Simulation summary

Pd₅Pt₄ (I4/mmm); r²SCAN; Pd–Pd nearest-neighbor distance: 2.71 Å; dNN(Pd–Pt): 2.71 Å
F-43m CdTe(100) on Pa-3 RuTe2(100); r2SCAN+rVV10; work of interfacial separation: 0.76 J/m2; minimum distance across the interface d_min: 2.84 Å; interfacial dipole: -0.22 eV
CsLa₂AgSe₄ (Cmcm); r2SCAN+rVV10; electric field gradient (EFG) Vzz at cesium nuclei: -1.98 ×10²¹ V/m²; η of the EFG at Cs: 0.01; modulus of the cesium nuclear quadrupole coupling e²Qq/h: 0.164 MHz; highest Cs NQR frequency: 0.035 MHz; electric field gradient (EFG) Vzz at silver nuclei: -3.73 ×10²¹ V/m²; η of the EFG at Ag: 0.32
DyPdSn (Pnma); r²SCAN; lightness in the CIE L*a*b* color space: 72; a* value: 4; color parameter b*: 6; chroma (C*ab): 8